First-principles data

## CuAgS4O10 (P-1)
r²SCAN+D3(BJ) results
remark: doubtful: it relaxed to a cell whose proportions differ from the given one's by over 8%
formation energy: -1.0 eV atom⁻¹

## C9H9F3N4O4 (P-1)
r²SCAN+rVV10 results
electron effective mass at 4° from the a axis: 2.8 mₑ
electron effective mass at 4° from the normal to the ac plane: 46 mₑ

## Hf4C2BiS (P-6m2)
r²SCAN results
unscreened Drude ħω_p: 4.56 eV
unscreened plasma energy (minimum over polarisation directions): 2.63 eV
lowest-energy plasmon: 19.83 eV
plasmonic figure of merit −ε′/ε″ at 633 nm: 0.22
αs (opaque sample): 42 %
visible light transmittance of a 10 nm film: 29 %

## Y2Ag3Ga (Pmm2)
r²SCAN results
volume: 22 Å^3/atom

## Fd-3m Si(110) on an I-42d CuBSe2(101) substrate, coincidence cell 2
r²SCAN+rVV10 with HSE06 band edges results
valence band offset of Si with respect to CuBSe2: 0.100 eV
conduction band offset of Si with respect to CuBSe2: -1.13 eV

## C6H6AgClO4 (Cmcm)
HSE results
ε∞: 2.98
refr. index: 1.73
n_max − n_min: 0.161
sub-bandgap reflectance: 0.071
electronic polarizability: 16.8 Å³ per formula unit

## LuInTe2 (R3m)
r²SCAN results
lowest zone-center optical phonon frequency (negative if imaginary): 43.54 cm^-1

## Cd5SSe2Te2 (I4mm)
PET-OMAD-S (machine-learned potential) results
remark: without LO-TO splitting
highest phonon wavenumber at q = 0 (without LO–TO splitting): 240 cm^-1